When germanium is calculated with vdW-DF3-opt2, the TO phonon at Γ is 278 cm⁻¹ and the LO phonon at Γ is 278 cm⁻¹. As measured, Ge (Fd-3m) has a zone-centre TO phonon of 37.3 meV (zone-centre optical phonon) and a zone-centre LO phonon of 301 cm⁻¹ (300 K).